First-principles data

CuNa2KO2 in #107 by r²SCAN (remark: signs depend on the cell's orientation) → second harmonic generation (SHG) coefficient d33 -0.40 pm/V, second harmonic generation (SHG) coefficient d31 -0.27 pm/V
Zn2SiS4 in #121 by r²SCAN (remark: signs depend on the cell's orientation) → second harmonic generation (SHG) coefficient d14 11.6 pm/V
InTe in P-6m2 by r²SCAN (remark: signs depend on the cell's orientation) → second harmonic generation (SHG) coefficient d22 -65.0 pm/V
Ga2GeS in #122 by r²SCAN (remark: signs depend on the cell's orientation) → second harmonic generation (SHG) coefficient d14 -105 pm/V
GaLaOS2 in #29 by r²SCAN (remark: signs depend on the cell's orientation) → second harmonic generation (SHG) coefficient d33 -7.67 pm/V, second harmonic generation (SHG) coefficient d32 4.81 pm/V, second harmonic generation (SHG) coefficient d31 1.67 pm/V
Ag2BaSiSe3S in #8 by r²SCAN (remark: signs depend on the cell's orientation) → second harmonic generation (SHG) coefficient d13 -10.8 pm/V, second harmonic generation (SHG) coefficient d12 6.15 pm/V, second harmonic generation (SHG) coefficient d33 1.49 pm/V, second harmonic generation (SHG) coefficient d11 -1.37 pm/V, second harmonic generation (SHG) coefficient d32 1.24 pm/V, second harmonic generation (SHG) coefficient d31 -0.29 pm/V
Ga2Ca3Ge4O14 in #5 by r²SCAN (remark: signs depend on the cell's orientation) → second harmonic generation (SHG) coefficient d22 -1.44 pm/V, second harmonic generation (SHG) coefficient d16 1.30 pm/V, second harmonic generation (SHG) coefficient d23 0.06 pm/V, second harmonic generation (SHG) coefficient d14 -0.04 pm/V
YSi3N5 in #19 by r²SCAN (remark: signs depend on the cell's orientation) → second harmonic generation (SHG) coefficient d14 -1.16 pm/V
V2YLaO8 in #119 by r²SCAN (remark: signs depend on the cell's orientation) → second harmonic generation (SHG) coefficient d31 -0.58 pm/V
BaAsSe2 in #5 by r²SCAN (remark: signs depend on the cell's orientation) → second harmonic generation (SHG) coefficient d16 -47.6 pm/V, second harmonic generation (SHG) coefficient d14 11.6 pm/V, second harmonic generation (SHG) coefficient d22 3.33 pm/V, second harmonic generation (SHG) coefficient d23 -0.42 pm/V
MgNaRbP2O7 in #36 by r²SCAN (remark: signs depend on the cell's orientation) → second harmonic generation (SHG) coefficient d31 0.56 pm/V, second harmonic generation (SHG) coefficient d33 -0.45 pm/V, second harmonic generation (SHG) coefficient d32 -0.20 pm/V
Ca2B2O5 in #19 by r²SCAN (remark: signs depend on the cell's orientation) → second harmonic generation (SHG) coefficient d14 0.08 pm/V